First-principles data

crystal & space group & case & method & result \\
\hline
Ba$_4$N$_2$HI & R$\bar{3}$m & - & AM05 & bulk modulus 36 GPa \\
Zr3TiS8 & R-3m & - & r²SCAN+rVV10 & rms displacement at 298 K (Zr, c) 0.163 Å; rms displacement at 298 K (Zr, perpendicular to c) 0.085 Å; rms displacement at 298 K (Ti, c) 0.143 Å; rms displacement at 298 K (Ti, perpendicular to c) 0.097 Å; rms displacement at 298 K (S, c) 0.113 Å; rms displacement at 298 K (S, perpendicular to c) 0.096 Å \\
Ca2YWO6 & P21/c & - & r²SCAN+U & Curie Weiss temperature 7.4 K \\
rhombohedral Bi & R$\bar{3}$m & - & r²SCAN & magnetic moment 0.00 μB/atom \\
W$_4$MgO$_{12}$ & P1 & - & r²SCAN+U and HSE06 & electronic permittivity 10.5; ionic permittivity 28.7; refractive index 3.24; birefringence 0.574; reflectance below the gap 0.279; electronic polarisability 37.6 Å³ per formula unit \\
Bi$_2$MgO$_6$ & P4$_2$/mnm & - & r²SCAN & onset of strong absorption (10 per μm) 2.149 eV; reflectance at 589 nm 20.23 %; refractive index at 589 nm 2.547; extinction coefficient at 589 nm 0.435; refractive index at 193 nm 1.792; extinction coefficient at 193 nm 0.692 \\
MnCaO$_2$ & Fd$\bar{3}$m & - & r²SCAN+U & mean Bader charge (Ca) 1.51 e; mean Bader charge (Mn) 1.47 e; mean Bader charge (O) -1.49 e \\
AlGdO$_3$ perovskite & - & Gd vacancy hopping, ion charge: 3, path: the easiest & r²SCAN on a learned potential's paths & migration barrier 4.40 eV \\
ordered KMg$_{0.5}$Cd$_{0.5}$Bi & P$\bar{4}$m2 & - & HSE06 & computed smallest direct gap 0.490 eV \\
UTl$_2$Br$_4$F$_2$ & C2/m & - & r²SCAN+U & site moments (U) 1.58 μB; site moments (F) -0.04 μB \\
C$_8$H$_8$Cu$_3$I$_3$N$_6$S & P$\bar{1}$ & - & HSE06 & computed band gap 3.30 eV \\
ordered Ba$_{0.1875}$Sr$_{0.8125}$ & Amm2 & - & r²SCAN & elastic constant (C44) 2.4 GPa; elastic constant (C55) 11.7 GPa; elastic constant (C66) 11.6 GPa \\
Pd$_3$NiCo & P2$_1$/m & - & r²SCAN & quadrupole coupling size (Ni) 6.81 MHz; highest NQR line (Ni) 3.88 MHz \\
C$_{14}$H$_6$F$_8$Si & C2/c & - & r²SCAN+rVV10 shifted to the HSE06 gap & onset of direct absorption at 1 per μm 3.89 eV; computed onset above band gap 0.16 eV; onset of direct absorption at 10 per μm 3.94 eV; direct absorption at 589 nm 0.00 per μm; efficiency of an ideal solar cell 0.5 μm thick by direct absorption 0.2 % \\
AlNaTe$_2$ & I$\bar{4}$2d & - & r²SCAN+rVV10 & distance to the next valence band 0.44 eV \\
Sn$_2$SrSb$_2$As$_4$ & P$\bar{3}$m1 & - & PBEsol & density 6.15 g/cm³; energy above competing phases 7 meV/atom; states at Fermi level 0.06 per eV per atom \\